Computed values

formula	space group	case	functional	remark	result
TiTaMo	P3m1, #156	-	r2SCAN	-	formation enthalpy -0.1 eV atom⁻¹
La2RuAg	P2/m, #10	-	r2SCAN	metallic, and in good metals electrons carry most of the heat	K/μ 3.48; longitudinal speed of sound 3.20 km s⁻¹; shear sound velocity 1.46 km s⁻¹; mean sound velocity v_m 1.64 km s⁻¹; Debye temperature 167 K; lower limit of lattice thermal conductivity 0.39 W/m·K
3R-tantalum diselenide	R3m, #160	under +3% shear between [1-100] and [11-20]	r2SCAN+D3(BJ)	-	min. optical phonon freq. at Γ (imag. as negative) 140.0 cm⁻¹
Ba3CoSb2O9	P63/mmc	-	r2SCAN+U	-	Sb 5p orbital occupancy per atom 1.1; Sb 5p-band center vs. VBM (occupied states) -4.89 eV; O 2p orbital occupancy per atom 5.2; O 2p-band center vs. VBM (occupied states) -2.54 eV
Hf3Ru2Cu	P4/mmm, #123	-	HSE06	-	D(E) averaged from about 0.2 eV below to about 0.2 eV above E_F 0.379 states/eV per atom
SrNiRuGe2	I-4m2, #119	-	SCAN	doubtful: it includes the strain energy of another functional's geometry	formation enthalpy -0.6 eV atom⁻¹
rubidium iron molybdate	P-3, #147	-	r2SCAN+U	-	ΔE to next VB (same spin) 0.01 eV
Au5InF8	C2/m	-	r2SCAN	-	formation enthalpy -1.2 eV atom⁻¹
FeAuBr3Cl	P1, #1	-	r2SCAN+U+rVV10 shifted to the HSE06 gap	-	calculated blueshift of the absorption onset from the bandgap 0.07 eV; threshold energy for direct absorption of 10 per micrometer 2.33 eV; direct contribution to the absorption coefficient at 589 nm 1.7 per μm; limiting efficiency of a 0.5-micrometre-thick solar cell based on the direct absorption spectrum 19.8 %
NaPtPuO6	P-31c, #163	-	r2SCAN	-	ab-plane hole mass 2.6 m_0; hole eff. mass (c direction) 49 m_0
NbSn	Cmcm, #63	-	r2SCAN	-	reflectivity (450 nm) 49 %; reflectivity (550 nm) 52 %; reflectivity (633 nm) 54 %; reflectivity (650 nm) 54 %
K2Ag2TiS4	C222, #21	-	HSE12s+SOC	-	min. optical phonon freq. at Γ (imag. as negative) 11.45 cm⁻¹
Mg3Pd3AgZn2	P-62m	-	r2SCAN	-	calculated energy gap 0.0 eV
Ba2AgCuS2F2	P-4m2, #115	-	r2SCAN	-	main component V_zz of the EFG tensor at Cu 0.63 ×10²¹ V/m²; copper electric field gradient (EFG) asymmetry parameter 0.00; absolute value of eQV_zz/h at the copper nucleus 3.35 MHz; highest nuclear quadrupole resonance frequency of copper 1.68 MHz; main component V_zz of the EFG tensor at S -0.97 ×10²¹ V/m²; sulfur electric field gradient (EFG) asymmetry parameter 0.66
Mg3Pt2Au	P4/mmm	neutral Mg-on-Au antisite, 54-atom cell	rMS-RPBEl	-	D(E) averaged from about 0.4 eV below to about 0.4 eV above E_F 0.251 states/eV per atom
InSn2Br5	I4/mcm, #140	hole transport	r2SCAN+SOC	-	maximum PF/τ at 300 K 22 ×10¹⁰ W/(m K² s); maximum PF/τ at 600 K 31 ×10¹⁰ W/(m K² s); maximum PF/τ at 900 K 33 ×10¹⁰ W/(m K² s)
ordered PtSn0.5Ge0.5Se	P21, #4	-1.5% isotropic strain within the (001) plane	HSE06	-	volume per atom 19 Å³ per atom
BaCu2InSe4	I-42m	-	r2SCAN	-	formation enthalpy -0.9 eV atom⁻¹
InGaAl2N3As	Pm, #6	-	OFR2	-	formation enthalpy -0.5 eV atom⁻¹
Pd14CuAu	Amm2, #38	-	r2SCAN	-	spontaneous magnetization 0.24 T; spin polarization at the Fermi level -65 %
CsBi2Br7	P-1	(001) surface, ending in Br over Br and Bi	r2SCAN+rVV10	-	energy of the lowest unoccupied surface state below the CBM 0.10 eV; direction-averaged surface stress (tensile positive) 0.1 N/m
CuRu2O6	C2, #5	-	r2SCAN+U	-	ρ × λ (worst axis) 203 ×10⁻¹⁶ Ω m²; degree of transport spin polarisation 1 %
Zr3CoRu2	P4/mmm, #123	-	r2SCAN	-	main component V_zz of the EFG tensor at Co 0.53 ×10²¹ V/m²; cobalt electric field gradient (EFG) asymmetry parameter 0.00; absolute value of eQV_zz/h at the cobalt nucleus 5.39 MHz; highest nuclear quadrupole resonance frequency of cobalt 1.16 MHz; main component V_zz of the EFG tensor at Ru 0.29 ×10²¹ V/m²; ruthenium electric field gradient (EFG) asymmetry parameter 0.00
Ag2MnTeO6	R3, #146	-	HSE06	-	ε_∞ 5.10; n 2.26; birefringence Δn 0.170; normal-incidence reflectivity from ε_∞ 0.149; α_e 17.6 Å³ per formula unit